Calculated properties

Crystal  Symmetry  Method  Remark  Result
AsClNi2  P4mm  LDA  -  unit-cell volume 62.25 Å³; number of formula units Z 1
AlNa3P2  Ibam  LAK  -  unit-cell volume 529.9 Å³; number of formula units Z 4; volume per atom 22.08 Å³
AsIn3Sb2  Cmc2_1  PET-OMat-S (machine-learned potential)  -  unit-cell volume (24 atoms) 675.9 Å³; volume per atom 28.16 Å³
CCo5Ga2  Cmmm  r²SCAN  -  unit-cell volume 348.5 Å³; number of atoms in the cell 32; volume per atom 10.89 Å³
BaFIrSb  P4/nmm  r²SCAN  -  unit-cell volume (Z = 2) 180.7 Å³
anatase TiO2  I41/amd  SevenNet-0 (machine-learned potential)  -  unit-cell volume (Z = 4) 140.9 Å³; volume per atom 11.74 Å³
BaSnZr2O6  P4/mmm  PET-MAD-S 1.6 (machine-learned potential)  -  unit-cell volume (10 atoms) 145.6 Å³; volume per atom 14.56 Å³
BCuIr  Fdd2  r²SCAN  -  unit-cell volume 561.1 Å³; number of atoms in the cell 48
ordered Ge1.5Si1.5N4  P-6  PBEsol  -  unit-cell volume 159.3 Å³; number of atoms in the cell 14
ScSI  Pmmn  r²SCAN  -  unit-cell volume 186.8 Å³; number of atoms in the cell 6
silicon tetraiodide (SiI4)  Pa-3  optB88-vdW  -  unit-cell volume 1670 Å³; number of formula units Z 8
CrFe10Pd4V  Cmmm  PBEsol  doubtful  unit-cell volume 387.8 Å³; number of atoms in the cell 32